DFT results

C10H12N2 [P21/c, #14] (P = 2 GPa) was studied in r²SCAN+D3(BJ), where its d_max from H to its first coordination shell equals 1.094 Å and its change in cell volume equals -10.59 %.